Compound  Space group  System  Theory  Cubic anharmonic force as a percentage of the harmonic force at classical thermal displacements  100 × τ_4ph⁻¹/τ_total⁻¹ for heat-carrying modes  Percentage contribution of tunneling to thermal conductivity
Y3CuGeSe7  P63  at 600 K  DFT (r2SCAN)  25  15  37
Cu3PSe4  I-42m  T = 300 K  DFT (r2SCAN)  24  17  4